Simulation summary

According to PBEsol, tetragonal PtS has a volume of the unit cell (4 atoms) of 73.27 Å³.
According to rVV10, C2N2Se [Pbca] has a unit cell volume (40 atoms) of 729.5 Å³.
At the r2SCAN level, Ta2CoC MAX phase shows a volume of the unit cell (Z = 2) of 106.6 Å³.
According to r2SCAN, tetragonal GeP [I4mm] has a cell volume V (4 atoms) of 71.31 Å³.
According to r2SCAN, K3MnO4 [I-42m, no. 121] has a volume of the conventional unit cell (16 atoms) of 291.8 Å³.
According to r2SCAN, TiMnCo2Sb2 [I-42d] has a cell volume of 402.2 Å³ and a number of formula units Z of 4.
At the SevenNet-l3i5 (machine-learned potential) level, PtAuHg2Ge2 [R-3m, no. 166] shows a cell volume (hexagonal axes) of 410.8 Å³, a number of atoms in the cell of 18 and a volume per atom of 22.82 Å³.
At the PBE level, LaNi12C6 [R-3m, no. 166] shows a volume of the unit cell (hexagonal axes, Z = 3) of 570.6 Å³.
According to r2SCAN, Cs3LiAg2Te3 [P3m1, no. 156] has a unit cell volume of 340.8 Å³ and a number of atoms in the cell of 9.
According to r2SCAN, Ag16Mg7Ga8GeF56 [C2/m, no. 12] has a unit-cell volume (176 atoms) of 2293 Å³.
At the r2SCAN level, TiNbC2 [P4/mmm] shows a cell volume (4 atoms) of 42.93 Å³ and a volume per atom of 10.73 Å³.
At the LDA level, Ni2GaSb [P-6m2, no. 187] shows a unit cell volume (Z = 1) of 59.90 Å³.